DFT results

sulfur (S) (P3221, no. 154) by r²SCAN and r²SCAN+rVV10 → total (electronic + ionic) dielectric constant 5.5; vs observed: S (Fddd): static permittivity = 4 (293 K, mean value)
Cd4SeS3 (Pmn21) by r²SCAN and r²SCAN+rVV10 → total (electronic + ionic) dielectric constant 9.0
SrAg2SnS4 (I222) by r²SCAN → total (electronic + ionic) dielectric constant 14.3
As4Br2Cl4F7K3O (P1, no. 1) by HSE → total (electronic + ionic) dielectric constant 10.1
CaCrFeLaO6 (Pc, no. 7) by r²SCAN+U and HSE06 → total (electronic + ionic) dielectric constant 42.3
LaPdBi (F-43m) by r²SCAN and r²SCAN+rVV10 → total (electronic + ionic) dielectric constant 21.4
GaP3O9 (P21/c) by r²SCAN → total (electronic + ionic) dielectric constant 4.6
Ba2TiGe2O8 (Cmm2) by r²SCAN → total (electronic + ionic) dielectric constant 22.3
triclinic bismuth niobate by r²SCAN → total (electronic + ionic) dielectric constant 45.7; vs observed: BiNbO4 (phase not stated): static permittivity = 43 (ceramic, at microwave frequency, Nb may be partly substituted by V)
Na2H2ClF3 (Pm) by GGA-PBEsol → total (electronic + ionic) dielectric constant 5.1
γ-GeSe4Sr2, -1.5% (001) biaxial strain by GGA-PBEsol → total (electronic + ionic) dielectric constant 12.2
SnGe2Se3 (P3m1) by r²SCAN and r²SCAN+rVV10 → total (electronic + ionic) dielectric constant 90.1
indium oxide (In2O3) (R-3, no. 148), [11-20]–[1-100] shear strain: +0.75% by GGA-PBEsol (remark: doubtful) → total (electronic + ionic) dielectric constant 12.1
MgTe4Zn3 (P-43m, no. 215), +3% (110) biaxial strain by GGA-PBEsol (remark: doubtful) → total (electronic + ionic) dielectric constant 11.3
Pb2CdS3 (P-3m1) by GGA-PBEsol (remark: doubtful) → total (electronic + ionic) dielectric constant 77.6
O8SiZr3 (I-42m, no. 121) by r²SCAN → total (electronic + ionic) dielectric constant 21.1
As2Ni2O8Sr (R-3, no. 148) by r²SCAN+U, with HSE06's ε∞ → total (electronic + ionic) dielectric constant 14.9
Sr2ScSbO6 (P21/c) by r²SCAN → total (electronic + ionic) dielectric constant 19.4; vs observed: Sr2ScSbO6 (tetragonal): static permittivity = 12.5 (at 1 MHz)
KNa2POS3 (Cm), at 1.5 GPa by GGA-PBEsol (remark: doubtful: it relaxed to a cell whose proportions differ from the given one's by over 8%) → total (electronic + ionic) dielectric constant 8.9